With r2SCAN+rVV10, we obtain for RbCmCl4 (P-1) a total magnetic moment of 0.00 μB per formula unit.